DFT results

* CuY2Ge4 (Amm2, #38): DFT (r2SCAN) mass density 6.43 g cm⁻³
* NaAlNpO5 (C2/c): r²SCAN shifted to the HSE06 gap b-axis refractive index at 589 nm 1.95, refractive index n at 10° from [100] (λ = 589 nm) 1.96, n(589 nm) nearly ⊥ ab 2.02
* TiPdZn6 (P4/mmm): DFT (r2SCAN) D(E_F) 0.29 per eV per atom
* C17H15CdNO6 (C2/c, #15): r²SCAN+rVV10 theoretical VBM–CBM gap 3.35 eV
* Al2ScSi2 (P-3m1, #164): DFT (r2SCAN) rigidity modulus 46.9 GPa, E 119 GPa, Poisson's coefficient ν 0.27, mass density 2.79 g cm⁻³, bulk modulus 86.7 GPa, universal elastic anisotropy (A_U) 0.44
* CuSnB2O6 (P-1, #2): DFT (r2SCAN) energy offset ΔE to the next same-spin valence band 0.00 eV
* SrLa2Se4 (I-42d): r²SCAN+rVV10 B/G 1.80, longitudinal speed of sound 4.24 km/s, shear sound velocity 2.39 km/s, average sound velocity 2.66 km/s, Debye temperature T_D 264 K, minimum lattice thermal conductivity κ_min 0.56 W m-1 K-1
* Ag2TeS (Cmc21, #36): r²SCAN+rVV10 rigidity modulus 9 GPa, E 25 GPa